First-principles data

- non-crystalline Ga<sub>0.66</sub>Sn<sub>0.19</sub>Si<sub>0.15</sub>O<sub>x</sub>: r2SCAN (remark: a learned potential made the glass) static dielectric constant 10.631
- Ca<sub>3</sub>Zn<sub>8</sub>Al (R3m): r2SCAN small-sphere absorption in water over the 400–700 nm range 10 μm²/μm³, small-sphere absorption in water over the 700–1350 nm range 2.9 μm²/μm³
- Hf<sub>2</sub>RhPt<sub>5</sub> (Pbam): r2SCAN enthalpy of formation -1.1 eV per atom
- TiNiAl<sub>5</sub> (P4/mmm): r2SCAN density of states at the Fermi level 0.42 per eV per atom
- YGaAlSi (Cmcm): r2SCAN magnetization M 0.0 Bohr magnetons per atom
- Bi4As2Se3O (Cm): r2SCAN lowest optical phonon frequency at Γ (imaginary shown as negative) -41.09 cm-1
- Cd5OS4 (I-4m2): r2SCAN (remark: signs depend on the cell's orientation) ionic Pockels coefficient r13 1.01 pm/V, ionic Pockels coefficient r51 0.71 pm/V
- C<sub>6</sub>H<sub>5</sub>O<sub>2</sub>N (P-1): r2SCAN+rVV10 electric field gradient V<sub>zz</sub> at N -7.72 ×10²¹ V/m², EFG asymmetry parameter η at the N site 0.26, magnitude of the N quadrupole coupling constant 3.82 MHz, highest nuclear quadrupole resonance frequency of nitrogen 3.11 MHz
- zirconium silicate (I4<sub>1</sub>/amd), electrons: HSE06 with spin–orbit coupling Seebeck coefficient at 600 K and a carrier concentration of 1e+18 cm⁻³ -830 μV/K, Seebeck coefficient at 600 K and a carrier concentration of 1e+19 cm⁻³ -632 μV/K, Seebeck coefficient at 600 K and a carrier concentration of 1e+20 cm⁻³ -433 μV/K, Seebeck coefficient at 600 K and a carrier concentration of 1e+21 cm⁻³ -235 μV/K
- CdGaSbS (R3m), point defect O<sub>Sb</sub>, at the defect's most favorable μ limit: r2SCAN+rVV10 with HSE06 band edges energy of formation for net charge +1 with the electron chemical potential at the VBM 1.79 eV, energy of formation for net charge 0 with the electron chemical potential at the VBM 2.66 eV, energy of formation for net charge -1 with the electron chemical potential at the VBM 3.29 eV
- rutile TiO2 (P42/mnm): HSE06 calculated largest spacing between adjacent energy levels near the Fermi level 3.382 eV, calculated electronic gap between occupied and empty levels 3.382 eV [lab value: band gap 3.1 eV (rutile, bulk)]
- BaSrAuGe<sub>3</sub> (Fmmm): r2SCAN imaginary part of the interband dielectric function at 3 eV 12, imaginary part of the interband dielectric function at 5 eV 6.5
- CsAgSrCl<sub>4</sub> (P2<sub>1</sub>/m): r2SCAN+rVV10 shifted to the HSE06 gap refractive index n<sub>b</sub> at 589 nm 1.72, refractive index at 589 nm in a direction 49° from the a axis 1.75, refractive index n for 589 nm light polarised at 28° to the c axis 1.77
- Sr<sub>10</sub>CoFe<sub>4</sub>Mo<sub>5</sub>O<sub>30</sub> (P1): r2SCAN+U hole effective mass along a 1.1 m₀, hole mass 10° off [1−1−1] 33 m₀
- TaNb<sub>2</sub>Se<sub>2</sub>S<sub>4</sub> (P3m1): r2SCAN+rVV10 calculated band gap 0.0 eV
- Ca3Lu4O9 (R3), electrons: HSE06 with spin–orbit coupling (PF/τ)_max (300 K) 2.7 ×10¹⁰ W/(m K² s), (PF/τ)_max (600 K) 7.3 ×10¹⁰ W/(m K² s), (PF/τ)_max (900 K) 13 ×10¹⁰ W/(m K² s)